First-principles data

Ba2CaYTe4 (P2/m)
functional: r2SCAN+rVV10
interband contribution to ε_2 at 0.5 eV: 0.27
interband contribution to ε_2 at 0.75 eV: 1.8
interband contribution to ε_2 at 1 eV: 0.72
interband contribution to ε_2 at 1.25 eV: 0.44
interband contribution to ε_2 at 1.5 eV: 0.38
interband contribution to ε_2 at 2 eV: 0.35

P4/nmm LaCuOSe(102) on Pbca ZnSb(010)
functional: r2SCAN+rVV10 with HSE06 band edges
ΔE_v (LaCuOSe relative to ZnSb): -0.68 eV

Ba2PtZn6 (P-3m1)
functional: r²SCAN
C_abs/V of a small sphere in water (400–700 nm): 25 μm²/μm³
C_abs/V of a small sphere in water (700–1350 nm): 5.5 μm²/μm³

MnCoRhGa (F-43m)
functional: PBEsol+DMFT at 600 K with a fixed double counting, paramagnetic
energy gap from paramagnetic DMFT: 0.0 eV
max. local √⟨m_z²⟩ (DMFT): 3.82 Bohr magnetons
local magnetic moment at long times in dynamical mean-field theory: 3.67 Bohr magnetons